compound & space group & system & functional & result \\
\hline
InAl3N4 & Cm, #8 & N_In & r²SCAN with HSE06 band edges & ZPL energy for electron capture by the +1 charge state 1.85 eV; lattice reorganization energy λ (e⁻ capture, initial q = +1) 1.09 eV; mean phonon energy of the q → q − 1 electron-capture transition with q = +1 50 meV; lower-bound Huang-Rhys factor for capture of an electron by the defect with charge +1 21.7; classical barrier for nonradiative electron capture in the +1 charge state 0.13 eV; emission peak energy for radiative electron capture in charge state +1 0.76 eV \\
K4IO6 & R-3c, #167 & - & DFT (r2SCAN) & bulk resistivity times mean free path along the axis where the product is largest 274 ×10⁻¹⁶ Ω m²; spin polarization of the current -100 % \\